Formula & Symmetry & Functional & Instantaneous local moment from dynamical mean-field theory [μB] & DMFT local moment m$_{loc}$ on long timescales [μB] & DMFT bandgap E$_{g}$ in the PM phase [eV] \\
\hline
perovskite CaRhO3 & Pnma & r²SCAN+DMFT at 600 K, paramagnetic & 1.385 & 0.49 & 0.0 \\